r2SCAN+rVV10 predicts that K$_{2}$MoOS$_{3}$ (Pnma) has a mean Bader basin volume (K) of 20.9 Å³, a mean Bader basin volume (Mo) of 13.6 Å³, a mean Bader basin volume (O) of 19.7 Å³ and a mean Bader basin volume (S) of 33.6 Å³.
r²SCAN predicts that Nb$_{4}$AlC$_{3}$ MAX phase has a mean Bader basin volume (Nb) of 12.8 Å³, a mean Bader basin volume (Al) of 18.6 Å³ and a mean Bader basin volume (C) of 11.3 Å³.
r²SCAN gives BaGa2GeO6 (C2/c) a mean Bader basin volume (Ba) of 24.3 Å³, a mean Bader basin volume (Ga) of 9.9 Å³, a mean Bader basin volume (Ge) of 7.9 Å³ and a mean Bader basin volume (O) of 16.8 Å³.
r²SCAN predicts that non-modulated tetragonal Ni$_{2}$FeGa has a mean Bader basin volume (Ni) of 12.0 Å³, a mean Bader basin volume (Fe) of 10.7 Å³ and a mean Bader basin volume (Ga) of 12.0 Å³.